Ti5Cr (Cmmm, orthorhombic) by DFT (r2SCAN) (remark: With all its spins parallel, the crystal lies 48 meV per spin above this order in r2SCAN, which is far less than in the model. So its spins don't follow the model, and none of these values can be relied on) → mean spins within spheres (Cr) 3.18 μB